Calculated properties

1. Ag3(PO4)2 in P21/c: r2SCAN meta-GGA bulk/shear modulus ratio 3.16, speed of longitudinal sound waves 4.67 km/s, S-wave velocity V_S 2.20 km/s, average speed of sound 2.48 km/s, θ_D 313 K, minimum lattice contribution to the thermal conductivity 0.91 W/(m·K)
2. manganese metasilicate in P2_1/c: r2SCAN+U bulk/shear modulus ratio 1.72, speed of longitudinal sound waves 6.23 km/s, S-wave velocity V_S 3.56 km/s, average speed of sound 3.96 km/s, θ_D 522 K, minimum lattice contribution to the thermal conductivity 1.5 W/(m·K)
3. YNi4Ge in Cmmm: r2SCAN meta-GGA (remark: metallic, and in good metals electrons carry most of the heat) bulk/shear modulus ratio 2.22, speed of longitudinal sound waves 5.69 km/s, S-wave velocity V_S 3.02 km/s, average speed of sound 3.37 km/s, θ_D 419 K, minimum lattice contribution to the thermal conductivity 1.1 W/(m·K)
4. In2Se5 in C2/m: r2SCAN+rVV10 bulk/shear modulus ratio 1.73, speed of longitudinal sound waves 2.71 km/s, S-wave velocity V_S 1.55 km/s, average speed of sound 1.72 km/s, θ_D 171 K, minimum lattice contribution to the thermal conductivity 0.36 W/(m·K)
5. CuPtTeO6 in C2/c: r2SCAN meta-GGA bulk/shear modulus ratio 2.54, speed of longitudinal sound waves 4.98 km/s, S-wave velocity V_S 2.53 km/s, average speed of sound 2.84 km/s, θ_D 376 K, minimum lattice contribution to the thermal conductivity 1.1 W/(m·K)
6. Pb2B2S5 in P41212: r2SCAN meta-GGA bulk/shear modulus ratio 2.17, speed of longitudinal sound waves 3.54 km/s, S-wave velocity V_S 1.89 km/s, average speed of sound 2.11 km/s, θ_D 230 K, minimum lattice contribution to the thermal conductivity 0.54 W/(m·K)
7. La4MgFe in F-43m: r2SCAN meta-GGA (remark: metallic, and in good metals electrons carry most of the heat) bulk/shear modulus ratio 2.17, speed of longitudinal sound waves 2.87 km/s, S-wave velocity V_S 1.54 km/s, average speed of sound 1.72 km/s, θ_D 163 K, minimum lattice contribution to the thermal conductivity 0.34 W/(m·K)
8. Y5RhZn4 in P4/mmm: r2SCAN meta-GGA (remark: metallic, and in good metals electrons carry most of the heat) bulk/shear modulus ratio 2.03, speed of longitudinal sound waves 4.44 km/s, S-wave velocity V_S 2.42 km/s, average speed of sound 2.70 km/s, θ_D 287 K, minimum lattice contribution to the thermal conductivity 0.66 W/(m·K)
9. V13Rh3 in Amm2: r2SCAN meta-GGA (remark: metallic, and in good metals electrons carry most of the heat) bulk/shear modulus ratio 2.69, speed of longitudinal sound waves 6.57 km/s, S-wave velocity V_S 3.27 km/s, average speed of sound 3.67 km/s, θ_D 463 K, minimum lattice contribution to the thermal conductivity 1.3 W/(m·K)
10. gallium dibromide in Pnna: r2SCAN+rVV10 bulk/shear modulus ratio 1.99, speed of longitudinal sound waves 2.37 km/s, S-wave velocity V_S 1.30 km/s, average speed of sound 1.45 km/s, θ_D 138 K, minimum lattice contribution to the thermal conductivity 0.28 W/(m·K)
11. Ru2ZnSb in Fm-3m: r2SCAN meta-GGA (remark: metallic, and in good metals electrons carry most of the heat) bulk/shear modulus ratio 2.10, speed of longitudinal sound waves 5.61 km/s, S-wave velocity V_S 3.03 km/s, average speed of sound 3.38 km/s, θ_D 410 K, minimum lattice contribution to the thermal conductivity 1.1 W/(m·K)
12. CuPO3F in P-1: r2SCAN meta-GGA bulk/shear modulus ratio 1.96, speed of longitudinal sound waves 4.19 km/s, S-wave velocity V_S 2.31 km/s, average speed of sound 2.57 km/s, θ_D 324 K, minimum lattice contribution to the thermal conductivity 0.87 W/(m·K)
13. CuMg14MnO16 in Pmmm: r2SCAN+U bulk/shear modulus ratio 1.49, speed of longitudinal sound waves 9.01 km/s, S-wave velocity V_S 5.36 km/s, average speed of sound 5.93 km/s, θ_D 837 K, minimum lattice contribution to the thermal conductivity 2.5 W/(m·K)
14. nickel hexafluorosilicate in R-3: r2SCAN+U bulk/shear modulus ratio 0.96, speed of longitudinal sound waves 5.24 km/s, S-wave velocity V_S 3.46 km/s, average speed of sound 3.78 km/s, θ_D 510 K, minimum lattice contribution to the thermal conductivity 1.4 W/(m·K)
15. HfNi9Sn2 in P4/mmm: r2SCAN meta-GGA (remark: metallic, and in good metals electrons carry most of the heat) bulk/shear modulus ratio 2.12, speed of longitudinal sound waves 5.46 km/s, S-wave velocity V_S 2.94 km/s, average speed of sound 3.28 km/s, θ_D 420 K, minimum lattice contribution to the thermal conductivity 1.2 W/(m·K)
16. Tb3CuSiSe7 in P6_3: r2SCAN meta-GGA bulk/shear modulus ratio 2.02, speed of longitudinal sound waves 3.92 km/s, S-wave velocity V_S 2.14 km/s, average speed of sound 2.39 km/s, θ_D 249 K, minimum lattice contribution to the thermal conductivity 0.56 W/(m·K)
17. CeRu4As12 in Im-3: r2SCAN meta-GGA (remark: metallic, and in good metals electrons carry most of the heat) bulk/shear modulus ratio 1.54, speed of longitudinal sound waves 5.76 km/s, S-wave velocity V_S 3.40 km/s, average speed of sound 3.76 km/s, θ_D 426 K, minimum lattice contribution to the thermal conductivity 1.0 W/(m·K)
18. Y4Co3Cu in Pmm2: r2SCAN meta-GGA (remark: metallic, and in good metals electrons carry most of the heat) bulk/shear modulus ratio 2.73, speed of longitudinal sound waves 4.15 km/s, S-wave velocity V_S 2.06 km/s, average speed of sound 2.31 km/s, θ_D 249 K, minimum lattice contribution to the thermal conductivity 0.60 W/(m·K)
19. ordered TiNiIrGa0.5Al0.5 in P-4m2: r2SCAN meta-GGA (remark: metallic, and in good metals electrons carry most of the heat) bulk/shear modulus ratio 2.61, speed of longitudinal sound waves 5.49 km/s, S-wave velocity V_S 2.77 km/s, average speed of sound 3.10 km/s, θ_D 389 K, minimum lattice contribution to the thermal conductivity 1.1 W/(m·K)
20. KMn(CO3)F in P-6c2: r2SCAN+U bulk/shear modulus ratio 2.54, speed of longitudinal sound waves 5.15 km/s, S-wave velocity V_S 2.62 km/s, average speed of sound 2.93 km/s, θ_D 365 K, minimum lattice contribution to the thermal conductivity 1.0 W/(m·K)
21. LaRuZn2 in Pnma: r2SCAN meta-GGA (remark: metallic, and in good metals electrons carry most of the heat) bulk/shear modulus ratio 3.15, speed of longitudinal sound waves 3.93 km/s, S-wave velocity V_S 1.86 km/s, average speed of sound 2.09 km/s, θ_D 231 K, minimum lattice contribution to the thermal conductivity 0.59 W/(m·K)
22. BaSrIrGa in R3m: r2SCAN+rVV10 (remark: metallic, and in good metals electrons carry most of the heat) bulk/shear modulus ratio 3.50, speed of longitudinal sound waves 2.50 km/s, S-wave velocity V_S 1.14 km/s, average speed of sound 1.28 km/s, θ_D 118 K, minimum lattice contribution to the thermal conductivity 0.25 W/(m·K)
23. YNiIrGe2 in P4/nmm: r2SCAN meta-GGA (remark: metallic, and in good metals electrons carry most of the heat) bulk/shear modulus ratio 2.02, speed of longitudinal sound waves 5.12 km/s, S-wave velocity V_S 2.80 km/s, average speed of sound 3.12 km/s, θ_D 365 K, minimum lattice contribution to the thermal conductivity 0.92 W/(m·K)
24. LaYAu2Ge2 in P3m1: r2SCAN meta-GGA (remark: metallic, and in good metals electrons carry most of the heat) bulk/shear modulus ratio 2.01, speed of longitudinal sound waves 4.04 km/s, S-wave velocity V_S 2.21 km/s, average speed of sound 2.46 km/s, θ_D 260 K, minimum lattice contribution to the thermal conductivity 0.59 W/(m·K)